Crystal; Space group; System; Method; Remark; Result
rhombohedral CaMnF6; R-3; +1% biaxial strain in the (0001) plane; HISS; -; max. atomic spin moment ms 2.653 Bohr magnetons
rhombohedral RbTmO2; R-3m; vacant O site (Va_O); r²SCAN with HSE06 band edges; further charges may be stable; "ZPL energy for hole capture by the +1 charge state 2.65 eV; lattice relaxation energy for hole capture by the +1 charge state 0.71 eV; average phonon energy ⟨ħω⟩ for hole trapping at a defect of charge +1 45 meV; lower-bound estimate of the Huang–Rhys parameter S for hole trapping in charge state +1 15.8; crossing-point barrier for nonradiative multiphonon hole capture by the center in charge state +1 1.33 eV; emission peak energy for radiative hole capture in charge state +1 1.94 eV"
tetragonal Ca4BiSbN; I4mm; -; r²SCAN+rVV10; -; "real part ε1 of the complex permittivity for 633 nm light 3.8; imaginary part of the dielectric function at 633 nm 0.28"
I4/mmm In(101) on Pnma SrZnO2(001); -; -; r²SCAN+rVV10; this method failed a lab check: work of separation; interfacial work of separation 1.11 J m⁻²